DFT results

compound & symmetry & functional & cell volume V (12 atoms) [Å³] \\
\hline
MoW & Cmmm & DFT (LDA) & 182.1 \\